First-principles data

## Cs5F2S4Sb (space group No. 38)
r2SCAN+rVV10 results
convex hull distance ΔE_hull: 73 meV atom⁻¹
cohesive energy: 3.39 eV/atom
crystal density: 3.63 g/cc
E_form (SOC): -1.655 eV/atom

## YMgAu2Ga2 (space group P-3m1)
DFT (r2SCAN) results
Ga 4p orbital occupancy per atom: 2.8
band center ε_4p − EF of occupied Ga states: -3.01 eV

## Rh2FeGa (space group I4/mmm)
DFT (r2SCAN) results
E_form: -0.55 eV/atom

## I-42d CuInS2(110) contacted by P-6m2 ZrTe(10-10)
r2SCAN+rVV10 with HSE06 band edges results
remark: this method failed a lab check: a barrier's change between two metals on one substrate
ΦBn: 0.41 eV
ΦBp: 0.77 eV